At the r2SCAN+rVV10 level, CdMnIn4S8 (R3m) shows a unit cell volume (hexagonal axes) of 943.3 Å³, a number of formula units Z of 3 and a volume per atom of 22.46 Å³. According to PET-OMAD-S (machine-learned potential), BaCd3O4 (Pm-3m) has a cell volume V (Z = 1) of 120.8 Å³.